{"formula": "monoclinic Rh48RuW23", "sg": "Pm, no. 6", "xc": "r²SCAN", "magnetic moment per formula unit [μB]": 0.00}
{"formula": "orthorhombic CdClF", "sg": "Pmn21, no. 31", "xc": "r²SCAN", "magnetic moment [μB/formula unit]": 0.00}
{"formula": "cubic Ni7Sb", "sg": "Fm-3m, no. 225", "xc": "LDA", "remark": "another spin order may be lower", "total spin moment [μB per formula unit]": 1.68}
{"formula": "rhombohedral Al3CoCu3", "sg": "R3m, no. 160", "xc": "PBEsol", "remark": "another spin order may be lower", "magnetic moment [μB per formula unit]": 0.54}
{"formula": "CsCl-type CoFe", "xc": "AM05", "net moment [μB/formula unit]": 4.51}
{"formula": "orthorhombic InN2Ta2", "sg": "Amm2, no. 38", "xc": "r²SCAN", "net magnetic moment [μB/formula unit]": 0.00}
{"formula": "half-Heusler MgNiBi", "sg": "F-43m", "xc": "r²SCAN", "net magnetic moment [μB per formula unit]": 0.00}
{"formula": "orthorhombic Ca2CoO3", "sg": "Immm, no. 71", "xc": "HSE06", "total magnetic moment per formula unit [μB]": 1.00}